[r2SCAN] nickel monosilicide in No. 59: shear modulus = 81 GPa, Young's modulus = 212 GPa; vs expt.: NiSi (Pnma): Young's modulus 132 GPa (average in polycrystalline thin film)
[r2SCAN] K2EuWO4(PO4) in No. 73: shear modulus = 22.3 GPa, Young's modulus = 58.8 GPa, Poisson ratio = 0.32, density = 4.47 g/cm³, hydrostatic bulk modulus = 52.4 GPa, universal anisotropy index = 2.2
[r2SCAN] Ba3HfO5 in P4/mmm: shear modulus = 56 GPa, Young's modulus = 142 GPa
[r2SCAN] IrPt4Zn5 in P4/mmm: shear modulus = 67.1 GPa, Young's modulus = 181 GPa, Poisson ratio = 0.35, density = 15.4 g/cm³, hydrostatic bulk modulus = 201 GPa, universal anisotropy index = 1.7
[r2SCAN+U] ZnMnSnF6 in No. 163: shear modulus = 21.1 GPa, Young's modulus = 57.5 GPa, Poisson ratio = 0.37, density = 4.49 g/cm³, hydrostatic bulk modulus = 67.4 GPa, universal anisotropy index = 1.3
[r2SCAN+rVV10] C5H9N2NaO6 in No. 2: shear modulus = 6.0 GPa, Young's modulus = 16.6 GPa, Poisson ratio = 0.37, density = 1.67 g/cm³, hydrostatic bulk modulus = 19.4 GPa, universal anisotropy index = 3.9
[r2SCAN] Nb16Ni8C3 in No. 166: shear modulus = 58 GPa, Young's modulus = 159 GPa
[r2SCAN+rVV10] GaAlSb2 in No. 122: shear modulus = 33.5 GPa, Young's modulus = 83.9 GPa, Poisson ratio = 0.25, density = 4.90 g/cm³, hydrostatic bulk modulus = 56.8 GPa, universal anisotropy index = 0.46
[r2SCAN] ScSeS in No. 12: shear modulus = 27.6 GPa, Young's modulus = 69.1 GPa, Poisson ratio = 0.25, density = 3.80 g/cm³, hydrostatic bulk modulus = 39.7 GPa, universal anisotropy index = 2.5
[r2SCAN+rVV10] orthorhombic bismuth selenide: shear modulus = 14 GPa, Young's modulus = 37 GPa; vs expt.: Bi2Se3 (R-3m): Young's modulus 110.2 GPa (Se-deficient, Bi-rich, c-axis-oriented film on InP(111), nanoindentation)
[r2SCAN] NaSmO2 in No. 141: shear modulus = 53 GPa, Young's modulus = 134 GPa
[r2SCAN] CaPdAs in No. 187: shear modulus = 31.6 GPa, Young's modulus = 83.1 GPa, Poisson ratio = 0.31, density = 5.78 g/cm³, hydrostatic bulk modulus = 64.2 GPa, universal anisotropy index = 0.67
[r2SCAN] strontium metavanadate in No. 12: shear modulus = 22 GPa, Young's modulus = 52 GPa
[r2SCAN] LaYAu in Amm2: shear modulus = 18.5 GPa, Young's modulus = 50.0 GPa, Poisson ratio = 0.35, density = 8.11 g/cm³, hydrostatic bulk modulus = 55.4 GPa, universal anisotropy index = 0.61
[r2SCAN] MgCu2Ga in No. 194: shear modulus = 59 GPa, Young's modulus = 147 GPa
[r2SCAN] Cu2Ge3O8 in No. 12: shear modulus = 78.7 GPa, Young's modulus = 204 GPa, Poisson ratio = 0.29, density = 5.87 g/cm³, hydrostatic bulk modulus = 157 GPa, universal anisotropy index = 1.2